formula  symmetry  system  method  remark  result
tetragonal InPdTi₄  P4/mmm, tetragonal  -  r2SCAN  -  hyperbolic bandwidth 0.00 eV; average imaginary part of the interband relative permittivity (800–2500 nm) 33
Si₃N₄(0001) (P6₃/m) on top of Bi₂Te₃(0001) (R-3m)  -  -  r2SCAN+rVV10  -  work of separation W_sep 0.864 J/m2; minimum interfacial distance 2.65 angstrom; dipole potential step across the interface 1.67 eV
triclinic Ag₂CdGa₂S₈Zn₃  P1, triclinic  point defect V_Zn, Wyckoff 1a (0.49, 0.83, 0.76), at the chemical potential limit that most favors the defect  r2SCAN with HSE06 band edges  further charges may be stable  defect formation energy E^f for a mid-gap Fermi level 1.10 eV
Li on SiGe(110)  -  -  r2SCAN  -  interface energy -1.24 J/m2
Nb5S8  C2/m  -  r2SCAN+rVV10  -  average QTAIM charge of Nb 1.55 e; average QTAIM charge of S -0.97 e
PtAl4Ge  P4/mmm  -  r2SCAN  -  E_f -0.51 eV per atom
monoclinic CrNa₂Se₆U₂  C2/m, monoclinic  -  r2SCAN+rVV10  -  calculated fundamental gap including spin–orbit effects 0.00 eV
orthorhombic GePtU  Imm2, orthorhombic  -  r2SCAN  -  Re(ε) at 633 nm 7.7; ε2 at 633 nm 21
trigonal Ag₂CuIn  P3m1, trigonal  -  PBEsol  doubtful  average DOS within approximately ±0.2 eV of the Fermi level 0.277 states/eV per atom
tetragonal CaMo₂O₈Sr  I-4, tetragonal  -  r2SCAN+D3(BJ)-ATM  -  volume 13.7 Å³ per atom
orthorhombic Al₂PtRh  Cmmm, orthorhombic  -  mBEEF  -  average DOS within approximately ±0.2 eV of the Fermi level 0.305 states/eV per atom; mean magnitude of the group velocity on the Fermi surface 7.454 10⁵ m/s; relative total energy (I4/mmm phase taken as zero) 14.00 meV atom⁻¹
Cu2NpBr6  P21/c  -  r2SCAN+U+rVV10  -  maximum sphere-projected spin moment 3.01 Bohr magnetons; energy of the lowest competing magnetic order relative to the lowest altermagnetic order -0.3 meV per magnetic atom